{"formula": "ThGeN", "sg": "P2₁/m", "xc": "r2SCAN", "imaginary part of the dielectric constant due to interband transitions at 0.5 eV": 1.1, "imaginary part of the dielectric constant due to interband transitions at 0.75 eV": 2.1, "imaginary part of the dielectric constant due to interband transitions at 1 eV": 1.9, "imaginary part of the dielectric constant due to interband transitions at 1.25 eV": 1.4, "imaginary part of the dielectric constant due to interband transitions at 1.5 eV": 1.8, "imaginary part of the dielectric constant due to interband transitions at 2 eV": 4.1}